First-principles data

Formula; Space group; Theory; Remark; Result
VNbP₂; P3̄m1, #164; DFT-HSE06; -; unit cell volume (Z = 1) 57.13 Å³
Cu5Sb; C2/m; PET-MAD-S 1.6 (machine-learned potential); -; "volume of the unit cell 160.9 Å³; number of formula units Z 2; volume per atom 13.40 Å³"
carobbiite (KF); -; DFT-PBEsol; -; cell volume V (Z = 4) 148.2 Å³
Nb2Co21B6; Fm-3m; revTPSS; -; "conventional cell volume 1116 Å³; number of formula units Z 4"
Mo₃ReS₈; P6̄m2, #187; GFN1-xTB (tight binding); doubtful: it relaxed to a cell whose proportions differ from the given one's by over 8%; volume of the unit cell (Z = 1) 213.0 Å³
CdZnTe₂; P3m1, #156; r²SCAN+D3(BJ); -; "unit cell volume 124.1 Å³; number of formula units Z 1"
Cs₂TiBrI₅; I4mm, #107; DFT-PBEsol; -; "unit cell volume 711.3 Å³; number of formula units Z 2"
Al2In3GaN2As4; Cm; PET-OMAD-S (machine-learned potential); -; "volume of the conventional unit cell 492.4 Å³; number of formula units Z 2; volume per atom 20.52 Å³"
KPF₆; Fm3̄m, #225; DFT-PBE; -; "conventional cell volume 646.7 Å³; number of formula units Z 4; volume per atom 20.21 Å³"
CdCePd; P6̄2m, #189; PET-OMat-S (machine-learned potential); -; cell volume (Z = 3) 208.1 Å³
SrPt3Cu2; P6/mmm; DFT-HSE06; -; "volume of the unit cell (Z = 1) 105.5 Å³; volume per atom 17.58 Å³"
CoAl₅; Pmma, #51; DFT-r2SCAN; -; volume of the unit cell (Z = 2) 184.3 Å³
PbHg₂ZnTeS₃; Pmm2, #25; PET-MAD-S 1.6+D3(BJ) (machine-learned potential); -; cell volume V (Z = 1) 224.8 Å³
NaBaInAs₂; Cmc2₁, #36; DFT-HSE06; -; "unit cell volume 559.0 Å³; number of formula units Z 4; volume per atom 27.95 Å³"
Cs₂ZnMn₂TeF₆; C222₁, #20; DFT-r2SCAN; -; "volume of the conventional unit cell 884.6 Å³; number of formula units Z 4"
B1 AlN; -; MEAM (force field); -; "conventional cell volume (Z = 4) 68.48 Å³; volume per atom 8.560 Å³"
Na₅AuBr₂Cl₂; C2/m, #12; PET-MAD-S 1.6 (machine-learned potential); -; "cell volume 490.6 Å³; number of formula units Z 2"
K₂AlTlI₆; R3, #146; DFT (LDA); -; "conventional cell volume (hexagonal axes) 1155 Å³; number of formula units Z 3"
Ni₂Be₃Si; P31m, #157; DFT-r2SCAN; -; "volume of the unit cell 167.2 Å³; number of formula units Z 3"
RbGdZnS₃; Cmcm, #63; r²SCAN+rVV10; -; unit cell volume (24 atoms) 614.6 Å³
YZrB₄; P6/mmm, #191; DFT-HSE06; -; "conventional cell volume (Z = 1) 66.06 Å³; volume per atom 11.01 Å³"
Mn₃CoRu₅Bi₃; Imm2, #44; DFT-HSE06; -; volume of the unit cell (Z = 2) 377.6 Å³
AsSb2Te4; R-3m; r²SCAN+rVV10; -; unit cell volume (hexagonal axes, 21 atoms) 636.2 Å³
Ir₇In; Fm3̄m, #225; DFT-r2SCAN; -; "cell volume V 471.6 Å³; number of atoms in the cell 32; volume per atom 14.74 Å³"
VO; Pm3̄m, #221; DFT-PBEsol; -; unit cell volume (Z = 3) 58.09 Å³
beta-Sb₂Te₃; -; PBE+D3(BJ); -; unit cell volume (20 atoms) 616.8 Å³
LaRuGa₆; P4/mmm, #123; DFT-r2SCAN; -; "volume of the conventional unit cell 150.6 Å³; number of atoms in the cell 8"
Sc₃SnO; Pm3̄m, #221; r²SCAN+rVV10; -; unit cell volume (5 atoms) 86.30 Å³
Ni₄Be₃Ge; Im3̄m, #229; DFT-r2SCAN; -; "volume of the conventional unit cell 155.2 Å³; number of atoms in the cell 16"
ScBN₂; P6̄m2, #187; r²SCAN+rVV10; -; "unit cell volume 58.27 Å³; number of atoms in the cell 4; volume per atom 14.57 Å³"
L12 Co₃Pd; -; DFT-PBEsol; -; "unit-cell volume 46.20 Å³; number of formula units Z 1"
PtSnS₄; C2/m, #12; rVV10; doubtful: it relaxed to a cell whose proportions differ from the given one's by over 8%; "unit cell volume 259.2 Å³; number of formula units Z 2"